Computed values

BaNi$_{2}$Sn$_{2}$O$_{7}$ (space group I4/mmm) / r2SCAN+U / bulk modulus B$_{0}$: 166 GPa
Ba$_{2}$CuF$_{7}$ (space group C2/c) / r2SCAN / bulk modulus B$_{0}$: 50 GPa
Ir2O3 (space group R-3c) / r2SCAN / bulk modulus B$_{0}$: 266 GPa
Bi$_{2}$MgS$_{4}$ (space group R$\bar{3}$m) / r2SCAN+rVV10 / bulk modulus B$_{0}$: 40 GPa
Hf$_{3}$Zn$_{11}$ (space group Immm) / r2SCAN / bulk modulus B$_{0}$: 118 GPa
La3YO6 (space group Ia-3) / r2SCAN / bulk modulus B$_{0}$: 123 GPa
Zr$_{3}$CoRu$_{2}$ (space group P4/mmm) / r2SCAN / bulk modulus B$_{0}$: 170 GPa
Nb$_{4}$MoMn (space group P4/mmm) / r2SCAN / bulk modulus B$_{0}$: 205 GPa